DFT results

compound; functional; remark; result
amorphous Si19Sb27Se54; r²SCAN+rVV10; a learned potential made the glass; "harmonic heat capacity (500 K) 0.299 J/(g K); harmonic heat capacity (600 K) 0.302 J/(g K)"
amorphous C83Si17 at 2.499 g/cm³; r²SCAN+rVV10; a learned potential made the glass; "harmonic heat capacity (100 K) 0.152 J/(g K); harmonic heat capacity (150 K) 0.309 J/(g K); harmonic heat capacity (200 K) 0.470 J/(g K); harmonic heat capacity (250 K) 0.622 J/(g K); harmonic heat capacity (300 K) 0.759 J/(g K); harmonic heat capacity (400 K) 0.983 J/(g K)"
amorphous Si95Ti5 oxide; r²SCAN+rVV10; "a learned potential made the glass; the cells have voids"; "harmonic heat capacity (500 K) 0.958 J/(g K); harmonic heat capacity (600 K) 1.02 J/(g K)"
amorphous 82.4HfO2·17.6Nb2O5; r²SCAN+rVV10; a learned potential made the glass; "harmonic heat capacity (500 K) 0.373 J/(g K); harmonic heat capacity (600 K) 0.386 J/(g K)"
amorphous Si94La6 oxide; r²SCAN+rVV10; "a learned potential made the glass; the cells have voids"; "harmonic heat capacity (500 K) 0.880 J/(g K); harmonic heat capacity (600 K) 0.938 J/(g K)"
amorphous 67.5ZrO2·22.5Ta2O5·9.9Al2O3; r²SCAN+rVV10; a learned potential made the glass; "harmonic heat capacity (100 K) 0.153 J/(g K); harmonic heat capacity (150 K) 0.236 J/(g K); harmonic heat capacity (200 K) 0.302 J/(g K); harmonic heat capacity (250 K) 0.353 J/(g K); harmonic heat capacity (300 K) 0.390 J/(g K); harmonic heat capacity (400 K) 0.439 J/(g K)"
amorphous 18.3La2O3·81.7TeO2; r²SCAN+rVV10; a learned potential made the glass; "harmonic heat capacity (100 K) 0.186 J/(g K); harmonic heat capacity (150 K) 0.250 J/(g K); harmonic heat capacity (200 K) 0.296 J/(g K); harmonic heat capacity (250 K) 0.329 J/(g K); harmonic heat capacity (300 K) 0.353 J/(g K); harmonic heat capacity (400 K) 0.385 J/(g K)"
amorphous Ge25Sb40Te35; r²SCAN+rVV10; a learned potential made the glass; "harmonic heat capacity (500 K) 0.221 J/(g K); harmonic heat capacity (600 K) 0.222 J/(g K)"